Computed values

## hexagonal Ti₂₀Ga₉Sn₆ (space group P6₃/mcm, #193)
r2SCAN results
magnetic moment per formula unit: 0.00 μB

## orthorhombic Hf₂AsTe₄Br (space group Pmm2, #25)
rev-vdW-DF2 results
magnetic moment per formula unit: 0.00 μB

## rhombohedral Ba₂LaRuO₆ (space group R3̄, #148)
PBEsol+SOC results
remark: other calculations of this phase find no net moment
magnetic moment per formula unit: 2.97 μB

## hexagonal BaAg₃Cd₂ (space group P6/mmm, #191)
r2SCAN results
magnetic moment per formula unit: 0.00 μB